r²SCAN run on AlB2Ir5Zr2 in P4/mbm finished: optical absorption per unit volume of a small spherical particle in water between 400 and 700 nm = 11 μm²/μm³, optical absorption per unit volume of a small spherical particle in water between 700 and 1350 nm = 3.8 μm²/μm³
r²SCAN run on CuN2Zr4 in Cmcm finished: optical absorption per unit volume of a small spherical particle in water between 400 and 700 nm = 17 μm²/μm³, optical absorption per unit volume of a small spherical particle in water between 700 and 1350 nm = 5.5 μm²/μm³
r²SCAN run on Zr2NiZn in P4/mmm finished: optical absorption per unit volume of a small spherical particle in water between 400 and 700 nm = 15 μm²/μm³, optical absorption per unit volume of a small spherical particle in water between 700 and 1350 nm = 5.7 μm²/μm³
r²SCAN run on MgPd3Pt2 in P2_1/m finished: optical absorption per unit volume of a small spherical particle in water between 400 and 700 nm = 17 μm²/μm³, optical absorption per unit volume of a small spherical particle in water between 700 and 1350 nm = 3.2 μm²/μm³
r²SCAN run on BPd6SnSr2 in R-3m finished: optical absorption per unit volume of a small spherical particle in water between 400 and 700 nm = 25 μm²/μm³, optical absorption per unit volume of a small spherical particle in water between 700 and 1350 nm = 8.6 μm²/μm³
r²SCAN run on B12LaY in P4/mmm finished: optical absorption per unit volume of a small spherical particle in water between 400 and 700 nm = 9.9 μm²/μm³, optical absorption per unit volume of a small spherical particle in water between 700 and 1350 nm = 27 μm²/μm³
r²SCAN run on Cd2Li4Sn in R-3m finished: optical absorption per unit volume of a small spherical particle in water between 400 and 700 nm = 19 μm²/μm³, optical absorption per unit volume of a small spherical particle in water between 700 and 1350 nm = 7.3 μm²/μm³
r²SCAN run on La2Pt5B in I4mm finished: optical absorption per unit volume of a small spherical particle in water between 400 and 700 nm = 16 μm²/μm³, optical absorption per unit volume of a small spherical particle in water between 700 and 1350 nm = 5.3 μm²/μm³
r²SCAN run on CPdZr3 in Cmcm finished: optical absorption per unit volume of a small spherical particle in water between 400 and 700 nm = 19 μm²/μm³, optical absorption per unit volume of a small spherical particle in water between 700 and 1350 nm = 4.9 μm²/μm³
r²SCAN run on Ni2P4Zr9 in P4/mbm finished: optical absorption per unit volume of a small spherical particle in water between 400 and 700 nm = 15 μm²/μm³, optical absorption per unit volume of a small spherical particle in water between 700 and 1350 nm = 5.8 μm²/μm³
r²SCAN run on BrCGd2 in P6_3/mmc finished: optical absorption per unit volume of a small spherical particle in water between 400 and 700 nm = 11 μm²/μm³, optical absorption per unit volume of a small spherical particle in water between 700 and 1350 nm = 11 μm²/μm³
r²SCAN run on Au3Pd in Pmmn finished: optical absorption per unit volume of a small spherical particle in water between 400 and 700 nm = 21 μm²/μm³, optical absorption per unit volume of a small spherical particle in water between 700 and 1350 nm = 6.2 μm²/μm³
r²SCAN run on Hf2Ni2Sn in Cmmm finished: optical absorption per unit volume of a small spherical particle in water between 400 and 700 nm = 13 μm²/μm³, optical absorption per unit volume of a small spherical particle in water between 700 and 1350 nm = 5.9 μm²/μm³
r²SCAN run on GaNbPd6 in P4/mmm finished: optical absorption per unit volume of a small spherical particle in water between 400 and 700 nm = 9.2 μm²/μm³, optical absorption per unit volume of a small spherical particle in water between 700 and 1350 nm = 2.7 μm²/μm³
r2SCAN+rVV10 run on PtTe6Ti2 in P-31m finished: optical absorption per unit volume of a small spherical particle in water between 400 and 700 nm = 11 μm²/μm³, optical absorption per unit volume of a small spherical particle in water between 700 and 1350 nm = 5.2 μm²/μm³
r²SCAN run on CuZr in Pnma finished: optical absorption per unit volume of a small spherical particle in water between 400 and 700 nm = 17 μm²/μm³, optical absorption per unit volume of a small spherical particle in water between 700 and 1350 nm = 5.2 μm²/μm³